Computed values

monoclinic Cu$_2$Ga$_7$Sr$_3$ (C2/m) was studied in r²SCAN+rVV10, where its cell volume V (24 atoms) equals 474.5 Å³. palmierite-type K$_2$Mo$_2$O$_8$Pb was studied in MACE-MPA-0 (machine-learned potential), where its cell volume V (hexagonal axes, Z = 3) equals 700.4 Å³. trigonal AgNi (P3m1) was studied in EAM (force field), where its cell volume V equals 57.94 Å³ and its number of atoms in the cell equals 4. ScIn3S6 (R3) was studied in r²SCANh, where its cell volume V (hexagonal axes) equals 656.7 Å³ and its number of atoms in the cell equals 30. tetragonal CuGaHg$_2$Se$_4$ (I$\bar{4}$2m) was studied in GGA-PBEsol, where its cell volume V equals 402.6 Å³, its number of formula units Z equals 2 and its volume per atom equals 25.16 Å³. Within r2SCAN meta-GGA, tetragonal CNNb$_2$ (P4/nmm) is found to have a cell volume V of 88.02 Å³, a number of atoms in the cell of 8 and a volume per atom of 11.00 Å³. Within SCAN, cubic Mo$_3$Ni (Pm$\bar{3}$m) is found to have a cell volume V of 56.71 Å³, a number of atoms in the cell of 4 and a volume per atom of 14.18 Å³. Within MACE-MPA-0 (machine-learned potential), tetragonal calcium titanate (I4/mcm) is found to have a cell volume V of 230.4 Å³, a number of atoms in the cell of 20 and a volume per atom of 11.52 Å³. orthorhombic AlGeSi$_4$Ti$_3$ (Cmcm) was studied in r2SCAN meta-GGA, where its cell volume V (36 atoms) equals 528.1 Å³. trigonal CuIrLiZn$_3$ (P3m1) was studied in r2SCAN meta-GGA, where its cell volume V (Z = 1) equals 78.36 Å³. orthorhombic selenium (Cmcm) was studied in HSE06+D3, where its cell volume V equals 248.7 Å³ and its number of atoms in the cell equals 8. Within vdW-DF3-opt2, rhombohedral Ac$_2$I$_2$Tl (R$\bar{3}$m) is found to have a cell volume V (hexagonal axes) of 629.7 Å³, a number of atoms in the cell of 15 and a volume per atom of 41.98 Å³. rutile germanium dioxide (P4$_2$/mnm) was studied in AM05, where its cell volume V equals 56.46 Å³ and its number of formula units Z equals 2. Within r²SCAN+D3(BJ)-ATM+SOC, tetragonal AsBaGaRh$_2$ (I4mm) is found to have a cell volume V of 210.0 Å³ and a number of atoms in the cell of 10. rhombohedral O$_3$SnZr (R$\bar{3}$) was studied in MS2, where its cell volume V (hexagonal axes) equals 552.3 Å³ and its number of atoms in the cell equals 30. Rh2GeS5 (P-1) was studied in r²SCAN+rVV10, where its cell volume V equals 1482 Å³, its number of atoms in the cell equals 80 and its volume per atom equals 18.53 Å³. Within r2SCAN meta-GGA, tetragonal AgCuZr$_4$ (P4/mmm) is found to have a cell volume V of 121.8 Å³ and a number of atoms in the cell of 6. Within HSEsol, tetragonal AlCdCl$_5$ (I$\bar{4}$) is found to have a cell volume V (Z = 2) of 344.0 Å³. Within PBE+D3(BJ), trigonal ordered HfSe$_{1.5}$Te$_{0.5}$ (P3m1) is found to have a cell volume V of 152.5 Å³ and a number of atoms in the cell of 6. Within r²SCAN+rVV10, CsHg2InSe4 (I222) is found to have a cell volume V (16 atoms) of 527.5 Å³. Within r²SCAN+rVV10, tetragonal lithium hydroxide (P4/nmm) is found to have a cell volume V of 51.00 Å³, a number of atoms in the cell of 6 and a volume per atom of 8.500 Å³. tetragonal tungsten phosphide (I4$_1$md) was studied in BLYP, where its cell volume V equals 123.7 Å³, its number of formula units Z equals 4 and its volume per atom equals 15.46 Å³. Within r2SCAN meta-GGA, rhombohedral Au$_3$N$_4$Nb$_8$ (R3m) is found to have a cell volume V (hexagonal axes, Z = 3) of 656.1 Å³. cubic Ca$_2$MgO$_6$Te (Fm$\bar{3}$m) was studied in r2SCAN meta-GGA, where its cell volume V equals 471.8 Å³ and its number of formula units Z equals 4.